Calculated properties

At the r2SCAN+D3 level, Li₄GeS₄ (lithium thiogermanate) (space group #62) shows a formation energy from the elements of -1.23 eV per atom.
At the r2SCAN+rVV10 level, Ba₂MnS₄ (space group #62) shows a C44 of 15.5 GPa, a C55 of 13.3 GPa and a C66 of 20.8 GPa.
At the PET-MAD-S 1.6 (machine-learned potential) level, RhPdZnAl (space group #99) shows a second-order elastic constant C44 of 97.02 GPa, a Poisson's ratio (Hill) of 0.298, a longitudinal wave velocity of the polycrystalline aggregate of 5.229 km s⁻¹, a transverse acoustic velocity vT in polycrystalline form of 2.804 km s⁻¹ and a θD from the mean sound velocity of 390.0 K.
At the r2SCAN shifted to the HSE06 gap level, Li3Mn2US6 (space group C2/m) shows a zero-frequency electronic refractive index of 2.60, a high-frequency dielectric constant of 6.75, a refractive index at 589 nm of 3.10, a double refraction at long wavelengths of 0.245, a birefringence at a wavelength of 589 nm of 0.565 and a direct absorption onset at α = 1 μm⁻¹ of 2.19 eV.
At the r²SCAN level, Mg₂PbGeP₂As₂ (space group #5) shows a formation energy from the elements of -0.31 eV per atom.
At the r²SCAN level, a W_Bi center in La₈Bi₃Te₄Se (space group #166) (1 in 6) shows an energy of substitution of 4.94 eV.
According to r²SCAN, NaBaFe₄As₄ (space group #65) has a plasma energy ħω_p of 1.66 eV, an rms electron group velocity at EF of 2.13 ×10⁵ m/s, a figure of merit ρ0λ of 44.5 ×10⁻¹⁶ Ω m², a minimum plasma frequency of 1.29 eV, a ħω_p (max) of 2.00 eV and a resistivity × MFP along the best axis of 32.1 ×10⁻¹⁶ Ω m².
At the r²SCAN level, SrNi₄P₂ (space group #166) shows a N_4d(EF) of Sr in states/(eV·Sr atom) of 0.33, a N_3d(EF) of Ni in states/(eV·Ni atom) of 0.63 and a N_3p(EF) of P in states/(eV·P atom) of 0.34.
At the r2SCAN+rVV10 level, LaBiHfO5 (space group P21/c) (no spin) shows a formation energy from the elements of -3.05 eV per atom.
At the HSE level, N vacancy in C14H10N6S4Zn (space group P21212) (site 4c at 0.11 0.05 0.4) (remark: further charges may be stable) shows a (+/0) level relative to the valence band maximum of 1.97 eV and a (+/0) level's depth below the conduction band minimum of 0.67 eV.
At the r2SCAN+rVV10 level, LiGeF3 (space group R-3) shows a hole effective mass mh* in the (001) plane of 1.4 m₀ and a hole eff. mass (c direction) of 1.1 m₀.
At the GGA-PBEsol level, Mg₂SeS (space group #115) shows a θD from the mean sound velocity of 284.3 K.
According to r²SCAN, Pr₂ReO₅ (space group #87) has an atomic volume of 14.7 Å³ per atom.
According to r²SCAN, PdF₄ (palladium tetrafluoride) (space group #43) (+2.4% biaxial strain in the (001) plane) has a strain energy of 4.297 meV per atom and a mean in-plane normal stress in the tension-positive convention of 2.321 GPa.
At the HSE12s level, the Ni₅As₂ (110) surface (space group #72) (10.3 Å film) (remark: doubtful: it includes the strain energy of another functional's geometry) shows a specific surface energy of 1.35 J/m2.
According to r2SCAN+U, AgMgCrF₆ (space group #163) has a Curie temperature (Tc) of 0.82 K, a T_ord (mean field) of 1.1 K, a paramagnetic Curie temperature θp of 1.1 K, a magnon bandwidth of 0.26 meV, a spin-wave exchange stiffness D of 0.84 meV Å² and an exchange stiffness constant of 0.01 pJ/m.
At the r²SCAN level, CaGa2SiPN3 (space group Cm) shows a mean clamped-ion dielectric constant of 6.670 and an orientationally averaged refractive index in the long-wavelength limit of 2.583.
At the r²SCAN level, CsCl-type rhodium aluminide shows a high-frequency edge of the phonon DOS of 411 cm⁻¹, a centroid of the phonon DOS of 239 cm⁻¹, a Debye temperature from the mean phonon frequency of 458 K, a largest phonon band gap of 37 cm⁻¹, a zero-point vibrational energy (ZPVE) of 44.4 meV per atom and an isochoric specific heat capacity (298 K) of 0.341 J g⁻¹ K⁻¹.
According to r²SCAN, the LaAg₂InF₈ (101) surface (space group #10) (terminated by F over F and 2 F) has an occupied surface-state energy relative to the VBM of 0.43 eV and an isotropic surface stress f (tensile positive) of 1.7 N/m.
According to r²SCAN, Sc₂Mg₃Ag₂ (space group #12) has a wavelength at the reflectance minimum of 420 nm and a dip reflectivity R_dip of 46 %.
According to r2SCAN+rVV10 with HSE06 band edges, the orthorhombic BaTiO₃(010)/Na₂HgO₂(001) heterointerface has a valence band step from Na₂HgO₂ to BaTiO₃ of -1.30 eV and a conduction band step from Na₂HgO₂ to BaTiO₃ of -0.578 eV.
At the MACE-MPA-0 (machine-learned potential) level, AuAg₃In₂ (space group #38) shows a lowest zone-centre optic mode frequency (negative when imaginary) of 56.08 cm⁻¹.
According to vdW-DF-C09, LuIrAl (space group #189) (-3.6% biaxial strain in the (0001) plane) has an atomic volume of 17.7 Å³ per atom.
At the r²SCAN level, Y₅Mg₅Fe₄Al₁₂Si₆ (space group #123) shows a n(Y 4d) per atom summed over filled states of 2.5, an occupied Y 4d band center relative to the Fermi level of -2.47 eV, a n(Fe 3d) per atom summed over filled states of 7.2, an occupied Fe 3d band center relative to the Fermi level of -2.02 eV, a n(Al 3p) per atom summed over filled states of 2.4 and an occupied Al 3p band center relative to the Fermi level of -3.38 eV.